crystal  symmetry  functional  shear modulus G [GPa]  Young modulus [GPa]
MgB2O4  P21  DFT-r2SCAN  127  307